{"formula": "3R-ScAgO₂", "xc": "DFT (r2SCAN)", "⟨ħω_LO⟩ [meV]": 70}